First-principles data

With DFT-r2SCAN, we obtain for the (10-10) surface of kagome FeSn in P6/mmm (ending in half a plane of FeSn over Sn) an outward shift δz of outer Fe atoms with respect to mid-slab of -0.27 Å and an outward shift δz of outer Sn atoms with respect to mid-slab of 0.06 Å.